crystal & space group & theory & result \\
\hline
As$_3$Hf$_2$KO$_{12}$ & R$\bar{3}$c & r2SCAN meta-GGA & 4p-projected electron count per As site in the occupied bands 1.1; centre of gravity of the occupied As 4p states with respect to the top of the valence band -4.63 eV; 2p-projected electron count per O site in the occupied bands 5.0; centre of gravity of the occupied O 2p states with respect to the top of the valence band -2.18 eV \\
Hf$_7$P$_4$ & C2/m & r2SCAN meta-GGA & 5d-projected electron count per Hf site in the occupied bands 3.2; normalized first moment of the occupied Hf 5d projected density of states about E$_F$ -2.38 eV; 3p-projected electron count per P site in the occupied bands 3.7; normalized first moment of the occupied P 3p projected density of states about E$_F$ -4.28 eV \\